Compound & Symmetry & Theory & Absorption cross section per particle volume (C$_{abs}$/V) for a small sphere immersed in water, 400 to 700 nm [μm²/μm³] & Absorption cross section per particle volume (C$_{abs}$/V) for a small sphere immersed in water, 700 to 1350 nm [μm²/μm³] \\
\hline
orthorhombic HfTaC & No. 62 & DFT-r2SCAN & 14 & 5.9 \\